Crystal	Symmetry	Method	Result
Cm2MoN4	No. 70	DFT (r2SCAN)	energy offset ΔE to the next same-spin valence band 0.00 eV
V3NaCs2F12	No. 148	r2SCAN+U	energy offset ΔE to the next same-spin valence band 0.00 eV
GdKGeSe4	No. 4	r2SCAN+rVV10	energy offset ΔE to the next same-spin valence band 0.07 eV
FrVCl3	P63/mmc	r2SCAN+U+rVV10	energy offset ΔE to the next same-spin valence band 0.00 eV
RuCoCsCl6	No. 5	r2SCAN+U+rVV10	energy offset ΔE to the next same-spin valence band 0.00 eV
C10H18Cl4CuN4	No. 2	r2SCAN+rVV10	energy offset ΔE to the next same-spin valence band 0.00 eV; splitting between the highest spin-up and highest spin-down valence states 0.04 eV
La3FeWO6S3	P63/m	DFT (r2SCAN)	energy offset ΔE to the next same-spin valence band 0.00 eV
Fe2Sr2LiN3	No. 15	DFT (r2SCAN)	energy offset ΔE to the next same-spin valence band 0.84 eV